Calculated properties

* rhombohedral barium titanium ruthenium oxide (Ba4TiRu3O12) (No. 166): HSE06 calculated band gap 1.34 eV
* RhGe/Si (110) Schottky junction: r2SCAN specific interface energy γi -0.0159 J/m²
* tetragonal BaSr2CaPd intermetallic (No. 123): r2SCAN ratio of absorption cross-section to particle volume for a small sphere suspended in water at wavelengths of 400 to 700 nm 46 μm²/μm³, ratio of absorption cross-section to particle volume for a small sphere suspended in water at wavelengths of 700 to 1350 nm 9.4 μm²/μm³
* melt-quenched amorphous B17Co44Fe20Si19: r2SCAN (remark: a learned potential made the glass; this method failed its lab check) phonon contribution to the thermal conductivity at 300 K 0.84 W m⁻¹ K⁻¹